First-principles data

formula  symmetry  theory  result
Ti2Ni3Zn  P4/mmm  DFT-r2SCAN  enthalpy of formation -0.34 eV/atom
Zn4Ag4Ge  I4/mmm  MACE-MPA-0 (machine-learned potential)  Hill-averaged shear modulus G_H 15.94 GPa; VRH Young's modulus 44.60 GPa; elastic stiffness c11 101.2 GPa; elastic stiffness c12 56.41 GPa; elastic stiffness c13 63.62 GPa; elastic stiffness c33 91.52 GPa
Li2HfO3  Cmmm  DFT-PBEsol  wavenumber of the lowest-lying optical phonon at the Brillouin zone centre (negative if imaginary) 213.1 1/cm
Tl2SmErSe4  P2/m  r2SCAN+rVV10  centroid of the occupied Se 4p PDOS (E_VBM = 0) -2.69 eV